Computed values

When CaMg4Zn [Pmma] is calculated with DFT (r2SCAN), the elastic modulus c$_{11}$ is 48.7 GPa, the elastic modulus c$_{12}$ is 37.3 GPa, the elastic modulus c$_{13}$ is 21.7 GPa, the elastic modulus c$_{22}$ is 47.0 GPa, the elastic modulus c$_{23}$ is 28.6 GPa and the elastic modulus c$_{33}$ is 64.9 GPa. We ran r2SCAN+U on Sr$_6$Co$_5$O$_{15}$ [No. 5] and found that its elastic modulus c$_{44}$ is 51.9 GPa, its elastic modulus c$_{55}$ is 86.2 GPa, its elastic modulus c$_{66}$ is 48.6 GPa, its elastic modulus c$_{15}$ is -39.7 GPa, its elastic modulus c$_{25}$ is 2.1 GPa and its elastic modulus c$_{35}$ is -10.5 GPa. When SrGeV$_2$O$_8$ [No. 147] is calculated with DFT (r2SCAN), the elastic modulus c$_{15}$ is 3.5 GPa. We ran r2SCAN+rVV10 on C$_8$H$_{10}$BrNO [No. 2] and found that its elastic modulus c$_{24}$ is -6.5 GPa, its elastic modulus c$_{25}$ is 2.5 GPa, its elastic modulus c$_{26}$ is 6.3 GPa, its elastic modulus c$_{34}$ is -10.4 GPa, its elastic modulus c$_{35}$ is 2.0 GPa and its elastic modulus c$_{36}$ is -4.8 GPa. When SrBi$_2$O$_6$ [No. 193] is calculated with DFT (r2SCAN), the elastic modulus c$_{11}$ is 170 GPa, the elastic modulus c$_{12}$ is 96.1 GPa, the elastic modulus c$_{13}$ is 43.3 GPa, the elastic modulus c$_{33}$ is 100 GPa and the elastic modulus c$_{44}$ is 23.4 GPa. We ran DFT (r2SCAN) on CuIn$_2$F$_8$ [No. 12] and found that its elastic modulus c$_{44}$ is 6.2 GPa, its elastic modulus c$_{55}$ is 72.8 GPa, its elastic modulus c$_{66}$ is 23.9 GPa, its elastic modulus c$_{15}$ is -55.4 GPa, its elastic modulus c$_{25}$ is 21.7 GPa and its elastic modulus c$_{35}$ is -10.7 GPa. We ran DFT (r2SCAN) on ZrNiRhAu [No. 47] and found that its elastic modulus c$_{44}$ is 104 GPa, its elastic modulus c$_{55}$ is 115 GPa and its elastic modulus c$_{66}$ is 103 GPa. When Pt$_5$Zn [No. 65] is calculated with DFT (r2SCAN), the elastic modulus c$_{11}$ is 323 GPa, the elastic modulus c$_{12}$ is 203 GPa, the elastic modulus c$_{13}$ is 219 GPa, the elastic modulus c$_{22}$ is 323 GPa, the elastic modulus c$_{23}$ is 212 GPa and the elastic modulus c$_{33}$ is 315 GPa. When CaGeSe$_2$ [No. 6] is calculated with r2SCAN+rVV10 and r2SCAN, the elastic modulus c$_{46}$ is 2.6 GPa. When CaMnPH [No. 129] is calculated with DFT (r2SCAN), the elastic modulus c$_{11}$ is 137 GPa, the elastic modulus c$_{12}$ is 20.4 GPa, the elastic modulus c$_{13}$ is 31.6 GPa, the elastic modulus c$_{33}$ is 70.2 GPa, the elastic modulus c$_{44}$ is 42.0 GPa and the elastic modulus c$_{66}$ is 45.2 GPa. When Ba$_7$Rh(BO$_3$)$_6$ [No. 148] is calculated with DFT (r2SCAN), the elastic modulus c$_{15}$ is 1.8 GPa. We ran DFT (r2SCAN) on AgTe$_2$F$_9$ [No. 2] and found that its elastic modulus c$_{44}$ is 15.2 GPa, its elastic modulus c$_{55}$ is 12.3 GPa, its elastic modulus c$_{66}$ is 12.7 GPa, its elastic modulus c$_{14}$ is 4.9 GPa, its elastic modulus c$_{15}$ is 2.1 GPa and its elastic modulus c$_{16}$ is -0.5 GPa. We ran DFT (r2SCAN) on Zr4ZnAlN2 [P-6m2] and found that its elastic modulus c$_{11}$ is 273 GPa, its elastic modulus c$_{12}$ is 76.3 GPa, its elastic modulus c$_{13}$ is 93.4 GPa, its elastic modulus c$_{33}$ is 231 GPa and its elastic modulus c$_{44}$ is 101 GPa. We ran DFT (r2SCAN) on Ca$_2$BiTaO$_6$ [No. 36] and found that its elastic modulus c$_{11}$ is 137 GPa, its elastic modulus c$_{12}$ is 21.4 GPa, its elastic modulus c$_{13}$ is 46.1 GPa, its elastic modulus c$_{22}$ is 74.4 GPa, its elastic modulus c$_{23}$ is 34.1 GPa and its elastic modulus c$_{33}$ is 179 GPa. When Mg$_4$VN$_4$ [No. 2] is calculated with DFT (r2SCAN), the elastic modulus c$_{11}$ is 245 GPa, the elastic modulus c$_{12}$ is 71.3 GPa, the elastic modulus c$_{13}$ is 81.6 GPa, the elastic modulus c$_{22}$ is 252 GPa, the elastic modulus c$_{23}$ is 70.0 GPa and the elastic modulus c$_{33}$ is 272 GPa. We ran DFT (r2SCAN) on AgBiS$_2$ [No. 166] and found that its elastic modulus c$_{11}$ is 109 GPa, its elastic modulus c$_{12}$ is 56.6 GPa, its elastic modulus c$_{13}$ is 51.7 GPa, its elastic modulus c$_{33}$ is 81.2 GPa, its elastic modulus c$_{44}$ is 12.3 GPa and its elastic modulus c$_{14}$ is -1.3 GPa.